Computed values

Cs₂PdF₆ (cesium palladium fluoride) (Fm3̄m, No. 225) / PET-OMAD-S (machine-learned potential) / unit cell volume (36 atoms) 723.6 Å³
MgTa₂O₆ (magnesium tantalum oxide) (R3, No. 146) / r²SCAN / volume of the unit cell (hexagonal axes, Z = 3) 326.4 Å³ / volume per atom 12.09 Å³
CdZn2O3 (P3m1) / PBEsol / volume of the unit cell (Z = 2) 157.0 Å³
In₃Pd₂Co₄Zr₂Li (Immm, No. 71) / r²SCAN / conventional cell volume 380.2 Å³ / number of formula units Z 2
Sn₂Cs₂Br₅Cl (Pmc2₁, No. 26) / Hartree-Fock / unit cell volume (20 atoms) 879.1 Å³ / volume per atom 43.95 Å³
MnTeF (P3m1) / LDA (remark: not the ground state) / cell volume V (Z = 1) 54.08 Å³ / volume per atom 18.03 Å³
BiSc₂AsO₆ (R3m, No. 160) / PBEsol / unit-cell volume (hexagonal axes) 434.4 Å³ / number of formula units Z 3
La2Pd3AuSi4 (P-4m2) / r²SCAN / volume of the unit cell 186.2 Å³ / number of formula units Z 1
Li₂Fe₄O₇ (lithium iron oxide) (C2, No. 5) / r²SCAN+U / conventional cell volume (26 atoms) 318.8 Å³
Pd₃Te₄ (palladium telluride) (R3̄m, No. 166) / r²SCAN+rVV10 / unit cell volume (hexagonal axes) 488.5 Å³ / number of atoms in the cell 21
GaTi₃Ge₃TaO₁₆ (Cmmm, No. 65) / r²SCAN / cell volume V 971.5 Å³ / number of formula units Z 4
Pd (Cmcm, No. 63) / PBEsol / unit cell volume (8 atoms) 116.6 Å³ / volume per atom 14.58 Å³
Co2PtCu2 (Pmma) / r²SCAN / conventional cell volume 241.4 Å³ / number of formula units Z 4
NiSn₂ intermetallic (Pa3̄, No. 205) / PBE / unit cell volume (12 atoms) 257.4 Å³
Au₃SbS₃ (R3c, No. 161) / PBEsol / volume of the conventional unit cell (hexagonal axes) 892.5 Å³ / number of formula units Z 6
B2 RuTi (Pm3̄m, No. 221) / r²SCAN / volume of the unit cell (2 atoms) 28.84 Å³ / volume per atom 14.42 Å³
Ti₅C₂N₃ (R3̄m, No. 166) / MS2 / unit cell volume (hexagonal axes) 291.9 Å³ / number of atoms in the cell 30
Ga₃PSe₃ (Pc, No. 7) / r²SCAN+rVV10 / unit cell volume 323.7 Å³ / number of atoms in the cell 14 / volume per atom 23.12 Å³
Ba₂Cu₃Ag intermetallic (Cm, No. 8) / PBEsol / conventional cell volume (12 atoms) 297.1 Å³
half-Heusler MgLiSb (F4̄3m, No. 216) / r²SCAN+rVV10 / unit cell volume 289.1 Å³ / number of formula units Z 4 / volume per atom 24.09 Å³
Nb₄Ni₃P₈ (niobium nickel phosphide) (P4̄m2, No. 115) / SevenNet-l3i5 (machine-learned potential) / unit cell volume (Z = 1) 207.2 Å³
CsSn intermetallic (Cmcm, No. 63) / PBE / unit cell volume (8 atoms) 406.3 Å³
MgNiSe₂ (magnesium nickel selenide) (Cm, No. 8) / PET-OMat-S (machine-learned potential) / unit cell volume (24 atoms) 537.3 Å³
CaAg₂Ge₂ (calcium silver germanide) (I4/mmm, No. 139) / r²SCAN / unit cell volume (10 atoms) 203.6 Å³
C₆H₄IN₃ (Fdd2, No. 43) / HSE06+D3(BJ) / unit cell volume 2905 Å³ / number of formula units Z 16
MgZn₂Se₃ (magnesium zinc selenide) (P31m, No. 157) / r²SCAN / unit cell volume 287.1 Å³ / number of formula units Z 2
BaYAl (Cmcm) / r²SCAN+rVV10 / unit cell volume 451.4 Å³ / number of atoms in the cell 12
BaAg2SiSe4 (I-42m) / r²SCAN / conventional cell volume 420.3 Å³ / number of formula units Z 2
NiCoTe₄ (nickel cobalt telluride) (P2/m, No. 10) / r²SCAN / unit cell volume 273.7 Å³ / number of atoms in the cell 12
HfTiN₂ (hafnium titanium nitride) (P4/mmm, No. 123) / PET-OMat-S (machine-learned potential) / volume of the unit cell (12 atoms) 129.0 Å³
Ga3AsSb2 (Pmm2) / HSEsol / cell volume 312.6 Å³ / number of formula units Z 2
InCdZnPN₄ (Pc, No. 7) / r²SCAN / unit cell volume (16 atoms) 198.7 Å³